DFT results

- Te2Se [#186]: HSE06+D3 calculated E_gap 0.8 eV
- praseodymium osmium arsenide PrOs4As12 [#204]: DFT-r2SCAN imaginary dielectric function ε2 (interband only) at 3 eV 18, imaginary dielectric function ε2 (interband only) at 5 eV 16